Task: estimate the DFT-r2SCAN result for trigonal Y₄ZrSi₃ [P3̄1m, trigonal].
Answer: number of interstitial electrons per formula unit 0.45

Task: estimate the DFT-r2SCAN result for La2Mg15Al2 [R-3m].
Answer: number of interstitial electrons per formula unit 13.32

Q: What does DFT-r2SCAN give for Mg3Ir3Si8 [F-43m]?
A: The number of interstitial electrons per formula unit is 0.27.

Q: What does DFT-r2SCAN give for tetragonal Sc₃ZrCu₂ [P4mm, tetragonal]?
A: The number of interstitial electrons per formula unit is 0.24.

Q: What does DFT-r2SCAN give for Y2NiAl7 [I41md]?
A: The number of interstitial electrons per formula unit is 0.67.

Q: What does DFT-r2SCAN give for Ba6Rh2S [R-3]?
A: The number of interstitial electrons per formula unit is 0.33.

Task: estimate the DFT-r2SCAN result for tetragonal Ca₉Al₄ [I4/m, tetragonal].
Answer: number of interstitial electrons per formula unit 0.35

Q: What does DFT-r2SCAN give for cubic Li₂₃Sr₆ [Fm3̄m, cubic]?
A: The number of interstitial electrons per formula unit is 24.62.

Task: estimate the DFT-r2SCAN result for cubic Sm₃Ni₆Ga₂ [Im3̄m, cubic].
Answer: number of interstitial electrons per formula unit 0.05

Q: What does DFT-r2SCAN give for orthorhombic Ba₆Sr₃Pt [Cmcm, orthorhombic]?
A: The number of interstitial electrons per formula unit is 0.03.